Calculated properties

1. MnPt$_5$ (Cmmm): DFT (r2SCAN) unit-cell volume (Z = 2) 181.2 Å³
2. Sr$_3$Si$_5$ (P-62m): DFT (r2SCAN) volume of the conventional unit cell 203.7 Å³, number of atoms in the cell 8, volume per atom 25.46 Å³
3. RuAl2 (Fddd): DFT (LDA) volume of the conventional unit cell (24 atoms) 321.3 Å³, volume per atom 13.39 Å³
4. RhPdZnIn (Cmm2): DFT (r2SCAN) volume of the unit cell 122.0 Å³, number of formula units Z 2, volume per atom 15.25 Å³
5. Sc$_4$SbTeS$_3$ (Cm): DFT (r2SCAN) conventional cell volume (18 atoms) 412.5 Å³
6. La$_2$Mo$_6$S$_9$ (P-1): DFT (r2SCAN) volume of the unit cell 349.2 Å³, number of formula units Z 1
7. BaPdGe3 (I4mm): HISS unit cell volume (10 atoms) 214.8 Å³
8. NbMoCSi (Pmm2): DFT (PBEsol) cell volume 103.3 Å³, number of atoms in the cell 8
9. K2B4O7 (P-1): r2SCAN+rVV10 unit cell volume (52 atoms) 606.8 Å³, volume per atom 11.67 Å³
10. La$_3$Hg$_2$ (I4/mmm): DFT (PBEsol) conventional cell volume 288.0 Å³, number of atoms in the cell 10
11. WRu$_2$Zn (Fm-3m): DFT (r2SCAN) conventional cell volume 224.5 Å³, number of atoms in the cell 16
12. AsTe (I4/mmm): DFT (PBEsol) volume of the conventional unit cell (8 atoms) 211.6 Å³, volume per atom 26.45 Å³
13. Ta$_6$Nb$_3$Pt (P2$_1$/m): DFT (r2SCAN) unit-cell volume (20 atoms) 353.2 Å³
14. ReCo (P-6m2): DFT (r2SCAN) cell volume V (Z = 1) 25.66 Å³
15. LuBi$_2$FeO$_6$ (R3): PET-OMat-S (machine-learned potential) unit-cell volume (hexagonal axes, 30 atoms) 422.4 Å³
16. HfRh2Zn (P4/mmm): DFT (LDA) cell volume 57.56 Å³, number of atoms in the cell 4, volume per atom 14.39 Å³
17. CaPdGa$_2$Pb (I4mm): PET-OMat-S (machine-learned potential) volume of the unit cell (Z = 2) 228.9 Å³
18. Au5Sn6 (C2/m): DFT (r2SCAN) unit-cell volume (22 atoms) 550.9 Å³
19. PbGe$_4$Se$_3$Te$_2$ (I4mm): DFT (r2SCAN) conventional cell volume (20 atoms) 531.4 Å³
20. Ti$_3$CN$_2$ (Immm): PET-OMat-S (machine-learned potential) unit-cell volume 117.7 Å³, number of formula units Z 2
21. α-dibismuth trimolybdenum dodecaoxide: rev-vdW-DF2 unit cell volume (68 atoms) 957.4 Å³
22. TbPtP (F-43m): DFT (r2SCAN) unit cell volume (Z = 4) 249.1 Å³, volume per atom 20.76 Å³
23. NbPd$_6$Au (P4/mmm): DFT (r2SCAN) unit-cell volume (8 atoms) 123.4 Å³
24. D023-ZrGa3 (I4/mmm): DFT (PBE) conventional cell volume (Z = 4) 279.8 Å³
25. CsRb3P2Cl10 (Pmm2): PET-MAD-S 1.6 (machine-learned potential) cell volume V (16 atoms) 496.7 Å³
26. PdRuSi (P-62m): DFT (PBEsol) conventional cell volume 123.4 Å³, number of atoms in the cell 9
27. Ag$_3$Bi$_3$GeS$_8$ (R-3m): DFT (r2SCAN) unit cell volume (hexagonal axes, 45 atoms) 1031 Å³
28. HfGeSi$_2$O$_8$ (Imm2): PET-MAD-S 1.6+D3(BJ) (machine-learned potential) unit cell volume (Z = 2) 223.7 Å³
29. LiSeF$_5$ (Cc): DFT (r2SCAN) conventional cell volume 392.3 Å³, number of formula units Z 4
30. BaPbHfZrO6 (Pmmm): DFT (PBEsol) volume of the unit cell (10 atoms) 142.9 Å³
31. LiNGeO (R-3): hybrid DFT (HSE06) conventional cell volume (hexagonal axes) 970.6 Å³, number of atoms in the cell 72, volume per atom 13.48 Å³
32. ZnHfN$_2$ (R-3m): GAM cell volume V (hexagonal axes, Z = 3) 138.6 Å³, volume per atom 11.55 Å³